Computed values

DFT (r2SCAN) gives Ti$_5$Nb [P2/m] an a-axis lattice constant of 4.076 Å, a length of lattice vector b of 4.077 Å, a lattice constant c of 6.621 Å, a density of 5.270 g cm⁻³, an avg. NN distance r$_{NN}$ of 2.868 Å and a mean interatomic distance between niobium and its 12 nearest neighbouring atoms of 2.933 Å.
DFT (r2SCAN) predicts that MoCrMn$_4$ [F$\bar{4}$3m] has a real permittivity ε′ at 633 nm of 4.9 and an optical dielectric constant (imaginary part, 633 nm) of 28.
hybrid DFT (HSE06) predicts that Ca$_2$BiO$_2$(AsO$_4$) [Cmc2$_1$] has a calculated smallest valence-to-conduction band separation at the same k-point of 4.58 eV.
hybrid DFT (HSE06) predicts that Sc$_7$Ge$_2$Te$_2$ (010) [Imm2] (20.6 Å slab) has a work function φ of 3.7 eV.